{"compound": "C15 Laves phase CeIr2", "method": "r²SCAN0", "local spin moment on Ce [μ_B]": 1.02}